## Nb₂CSi (P6₃/mmc, #194)
DFT-r2SCAN results
unit-cell volume: 111.3 Å³
number of atoms in the cell: 8